{"formula": "HgLiS2Tl", "sg": "C2/m", "xc": "r2SCAN+rVV10", "formation energy [eV per atom]": -0.63}
{"formula": "LaPSSc", "sg": "R3m", "xc": "PBEsol", "formation energy [eV per atom]": -1.86}
{"formula": "ErEuLiS3", "sg": "C2/m", "xc": "r²SCAN", "formation energy [eV per atom]": -2.24}
{"formula": "K3Er2TmO6", "sg": "C2/m", "xc": "r²SCAN", "formation energy [eV per atom]": -3.09}
{"formula": "C13H17N3O4", "sg": "P-1", "xc": "r2SCAN+rVV10", "formation energy [eV per atom]": -0.28}
{"formula": "AsCd2Ge2P3", "sg": "C2", "xc": "WC", "formation energy [eV per atom]": -0.09}
{"formula": "Si2Ge2N4SO", "sg": "Cm", "case": "1 + 1 superlattice", "xc": "PBEsol", "remark": "doubtful: two programs disagree under PBEsol", "formation energy [eV per atom]": -0.85}
{"formula": "NiRh5Zn6", "sg": "Immm", "xc": "r²SCAN", "formation energy [eV per atom]": -0.41}
{"formula": "Y2ScInN4", "sg": "Pmm2", "xc": "r²SCAN", "formation energy [eV per atom]": -1.52}
{"formula": "LaLu2O4", "sg": "Cmcm", "xc": "PBEsol", "formation energy [eV per atom]": -3.33}
{"formula": "Ta2Nb3Ru3", "sg": "R3m", "xc": "r²SCAN", "formation energy [eV per atom]": -0.33}
{"formula": "BaCrMoTe4", "sg": "P-1", "xc": "r²SCAN", "formation energy [eV per atom]": -0.77}
{"formula": "Ag8Hf16SiTe7", "sg": "P4mm", "xc": "r²SCAN", "formation energy [eV per atom]": -0.42}
{"formula": "AgCu2F8Tl", "sg": "I422", "xc": "r²SCAN", "formation energy [eV per atom]": -1.79}
{"formula": "GaInN5Sc3", "sg": "Imm2", "xc": "HSE06", "formation energy [eV per atom]": -1.20}
{"formula": "AlFTe", "sg": "Pbca", "xc": "r2SCAN+rVV10", "formation energy [eV per atom]": -1.81}